r2SCAN meta-GGA predicts that Ti2MoRu in P4/mmm has a conventional cell volume of 59.96 Å³ and a number of atoms in the cell of 4. r2SCAN meta-GGA predicts that ScAgSe2 in R3m has a conventional cell volume (hexagonal axes) of 285.9 Å³, a number of atoms in the cell of 12 and a volume per atom of 23.82 Å³. r2SCAN meta-GGA predicts that Sr2ZrPbO6 in C2/m has a conventional cell volume (Z = 2) of 286.1 Å³. r2SCAN+rVV10 gives Tl2Pb2S3 in C2/m a conventional cell volume (Z = 2) of 389.3 Å³. HSEsol gives BaNd2Ti3O10 in P21/m (remark: it relaxed far from the starting structure) a conventional cell volume of 814.1 Å³ and a number of formula units Z of 4. SevenNet-0 (machine-learned potential) predicts that hcp Co in P63/mmc has a conventional cell volume of 21.56 Å³, a number of atoms in the cell of 2 and a volume per atom of 10.78 Å³. HSE06+D3(BJ) gives YInSe3 in Cm a conventional cell volume of 274.9 Å³, a number of atoms in the cell of 10 and a volume per atom of 27.49 Å³. DFT (PBEsol) gives In2GaP2As in I-4m2 a conventional cell volume (12 atoms) of 292.8 Å³.